ScAsTe [P4/nmm], temperature: 300; Boltzmann equation in the hybrid HSE06 (remark: without scattering by electrons; metallic, and in good metals electrons carry most of the heat; the lattice part leaves out scattering by electrons, so may be too high); average lattice thermal conductivity at 300 K (HSE06): 3.6 W/mK; HSE06 Boltzmann-transport lattice thermal conductivity κl along the poorest-conducting direction at 300 K: 1.53 W/mK; lattice thermal conductivity anisotropy ratio κ_max/κ_min at 300 K (BTE, HSE06): 3.02